Simulation summary

Cl2 O7 Pr2 Ta2 (#12), 600 K by r2SCAN → median free path of the heat carriers 11 nm, median v$_{g}$ (heat carriers) 2.7 km/s, median phonon scattering time for heat-carrying modes 3.7 ps